First-principles data

## trigonal Cs3F2Br (#164)
r2SCAN+SOC results
volume of the conventional unit cell (Z = 1): 197.4 Å³
volume per atom: 32.90 Å³

## PdCd (P4/mmm)
DFT-r2SCAN results
volume of the conventional unit cell (Z = 1): 33.84 Å³

## orthorhombic PbHo2Te4 (#62)
DFT-r2SCAN results
volume of the conventional unit cell (28 atoms): 957.6 Å³

## Ba2La2O5 (C2/m)
DFT-r2SCAN results
volume of the conventional unit cell (Z = 2): 354.3 Å³

## tetragonal YSc2As3 (#139)
vdW-DF3-opt1 results
volume of the conventional unit cell (12 atoms): 257.0 Å³

## Mg2ZnAl (P63/mmc)
DFT-PBEsol results
volume of the conventional unit cell: 151.0 Å³
number of atoms in the cell: 8

## orthorhombic CsRbPdBrCl5 (#44)
PET-OMAD-S+D3(BJ) (machine-learned potential) results
volume of the conventional unit cell (18 atoms): 470.7 Å³

## tetragonal CaPt2SiGe (#107)
HISS results
volume of the conventional unit cell (Z = 2): 178.8 Å³

## PtAg3 (P4/mmm)
DFT (LDA) results
volume of the conventional unit cell (4 atoms): 62.48 Å³

## Ba3CaNb2O9 (P-3m1)
r2SCANh results
volume of the conventional unit cell (15 atoms): 219.8 Å³

## trigonal La2YGa3O9 (#158)
DFT-r2SCAN results
volume of the conventional unit cell: 346.2 Å³
number of formula units Z: 2

## monoclinic Li4SrBi2 (#12)
DFT (LDA) results
volume of the conventional unit cell (Z = 2): 321.4 Å³

## hexagonal CdSiTe2 (#187)
rev-vdW-DF2 results
volume of the conventional unit cell: 260.6 Å³
number of formula units Z: 2

## Ni2PtF8 (C2/m)
PET-OMat-S (machine-learned potential) results
remark: not the ground state
volume of the conventional unit cell (22 atoms): 270.5 Å³

## monoclinic Mg6Hf2ZrIn3 (#12)
DFT-r2SCAN results
volume of the conventional unit cell: 507.4 Å³
number of formula units Z: 2

## hexagonal Be4MoO7 (#186)
DFT-r2SCAN results
volume of the conventional unit cell (Z = 2): 217.9 Å³

## tetragonal ordered ZnSe0.5Te0.5 (#115)
mBEEF results
volume of the conventional unit cell: 104.5 Å³
number of atoms in the cell: 4

## orthorhombic Cs2Li4PSb (#25)
DFT-HSE06 results
volume of the conventional unit cell (8 atoms): 227.0 Å³
volume per atom: 28.37 Å³

## orthorhombic WMoIrPt (#25)
DFT-PBE results
volume of the conventional unit cell: 60.90 Å³
number of formula units Z: 1

## tetragonal CuAl3 (#139)
EAM (force field) results
volume of the conventional unit cell: 124.7 Å³
number of formula units Z: 2

## orthorhombic Mg2Zn2S3Te (#65)
DFT-PBEsol results
volume of the conventional unit cell: 295.9 Å³
number of formula units Z: 2

## MgZnSe2 (R-3m)
LAK results
volume of the conventional unit cell (hexagonal axes): 242.9 Å³
number of formula units Z: 3
volume per atom: 20.24 Å³

## rutile SnO2 (#136)
DFT-PBEsol results
volume of the conventional unit cell (6 atoms): 73.28 Å³

## monoclinic Al2GaB2P5 (#8)
DFT (LDA) results
volume of the conventional unit cell (Z = 2): 321.7 Å³

## Cd3ZnSe4 (P-43m)
Stillinger-Weber (force field) results
volume of the conventional unit cell: 211.2 Å³
number of atoms in the cell: 8

## tetragonal NbRu3Ge2 (#123)
r2SCAN+D3(BJ)+SOC results
volume of the conventional unit cell (6 atoms): 84.64 Å³
volume per atom: 14.11 Å³

## orthorhombic Mn3Ir5C2 (#38)
DFT-PBE results
volume of the conventional unit cell: 518.4 Å³
number of atoms in the cell: 40

## cubic ScIr2Pb (#225)
rMS-RPBEl results
volume of the conventional unit cell (Z = 4): 280.1 Å³

## Lu6PtBi2 (P-62m)
DFT-r2SCAN results
volume of the conventional unit cell: 236.7 Å³
number of atoms in the cell: 9

## orthorhombic NaAlO2 (#62)
r2SCAN+rVV10 results
volume of the conventional unit cell (Z = 4): 183.8 Å³

## tetragonal BaCd2Sb (#99)
AM05 results
volume of the conventional unit cell (Z = 1): 127.0 Å³

## CuTaO3 (R-3c)
DFT-PBEsol results
volume of the conventional unit cell (hexagonal axes): 327.5 Å³
number of formula units Z: 6
volume per atom: 10.92 Å³